GaBaSi [Pmmm]
functional: r²SCAN+SOC
conventional cell volume (6 atoms): 160.3 Å³